Simulation summary

At the r2SCAN level, Bi4Ti3O12 in Aea2 shows a largest electronic linear electro-optic coefficient r^el of 1.77 pm/V.
At the r2SCAN level, cesium zinc phosphate in Pna2_1 shows a largest electronic linear electro-optic coefficient r^el of 0.64 pm/V.